Computed values

We ran revTPSS on delafossite CuFeO2 in R-3m and found that its unit cell volume (hexagonal axes, 12 atoms) is 135.4 Å³. When Li4Ga2Al2Se3S5 in P1 is calculated with PET-MAD-S 1.6+D3(BJ) (machine-learned potential), the unit cell volume is 330.9 Å³ and the number of formula units Z is 1. When Sr2AsI in R-3m is calculated with r2SCAN+rVV10, the unit cell volume (hexagonal axes) is 424.9 Å³ and the number of formula units Z is 3. When CdI2 in P-3m1 is calculated with DFT (LDA), the unit cell volume is 821.2 Å³ and the number of formula units Z is 8. We ran DFT-PBE on Ta2O5 in Pbam and found that its unit cell volume (Z = 2) is 251.2 Å³. We ran PBE+U on Fe3V2O8 in Cmce and found that its unit cell volume (52 atoms) is 626.1 Å³. When Fe3Co4Ge2 in P-3m1 is calculated with DFT-r2SCAN, the unit cell volume is 104.4 Å³ and the number of atoms in the cell is 9. We ran DFT-PBEsol on Al4NP2As in P3m1 and found that its unit cell volume (Z = 2) is 293.0 Å³.